Computed values

Compound & Symmetry & Method & Remark & Result \\
\hline
tetragonal V4Mo3Ni & P4/mmm & optB86b-vdW+SOC & another spin order may be lower & total spin moment 0.62 μB/formula unit \\
rhombohedral Sc2CBr & R3m & DFT (r2SCAN) & - & magnetic moment 0.50 μB per formula unit \\
orthorhombic Ag2GeTeSe2 & Cmc21 & HSE06+D3 & - & total magnetic moment per formula unit 0.00 μB \\
cubic K2MnCl6 & Fm-3m & r2SCAN+U+rVV10 & - & M_tot 0.00 μB per formula unit \\
tetragonal Au2SbI & P4/mmm & r2SCAN+rVV10 & - & magnetic moment 0.00 μB/formula unit \\
Ti5Bi & Cmmm & DFT (r2SCAN) & - & net moment 0.00 μB/formula unit \\
stannite Cu2MnSnS4 & I-42m & AM05 & other calculations of this phase find no net moment & net magnetic moment 4.97 μB/formula unit \\
hexagonal Li7B6 & P-6m2 & DFT (PBE) & - & total magnetic moment 0.00 μB per formula unit \\
RuCo & P2/m & DFT (PBE) & another spin order may be lower & magnetic moment 0.85 μB/formula unit \\
orthorhombic Mg2ZnSeS2 & Cmc21 & DFT (r2SCAN) & - & M_tot per f.u. 0.00 μB \\
hexagonal Nb4AlC2 & P63/mmc & DFT (PBEsol) & - & total magnetic moment per formula unit 0.00 μB \\
Dy2Ru2GaSi3 & P21/m & DFT (r2SCAN) & 4f moments left out & M_tot per f.u. 0.00 μB \\
tetragonal Cr5B3 & I4/mcm & revTPSS & - & total spin moment 0.00 μB per formula unit \\
Mg2AlBO4F2 & Pnma & DFT (r2SCAN) & - & total magnetic moment 0.00 μB/formula unit \\
SrCa & Pm-3m & DFT (PBE) & - & net moment 0.00 μB/formula unit \\
rhombohedral LiDy3Rh3 & R-3 & DFT (PBE) & 4f moments left out & total spin moment 0.00 μB/formula unit \\
ZrFeSn2 & P-4m2 & DFT (r2SCAN) & the magnetic order is undecided & magnetic moment 2.67 μB/formula unit \\
MnFeCoNi & I-4m2 & DFT (r2SCAN) & another spin order may be lower & total magnetic moment 8.27 μB per formula unit \\
tetragonal NaLiCl2 & P4/nmm & r2SCAN0 & - & magnetic moment 0.00 μB/formula unit \\
monoclinic Cs3NaFe2F8 & C2 & DFT (r2SCAN) & another spin order may be lower & net magnetic moment 7.99 μB per formula unit \\
orthorhombic NbCuGe & Pnma & DFT (r2SCAN) & - & M_tot per f.u. 0.00 μB \\
tetragonal Fe14CoNi & I4/mmm & WC & another spin order may be lower & M_tot per f.u. 34.39 μB \\
YIn2Te & P4/mmm & r2SCAN+rVV10 & - & total spin moment 0.00 μB/formula unit \\
MoNiP2 & P63/mmc & DFT (r2SCAN) & - & magnetic moment 0.00 μB per formula unit \\